Computed values

Task: estimate the r2SCANh result for Nb3N5 [Cmcm].
Answer: formation energy -1.09 eV/atom

Task: estimate the GGA-PBEsol result for Be3Zn2Se2Te3 [R3m].
Answer: formation energy -0.46 eV/atom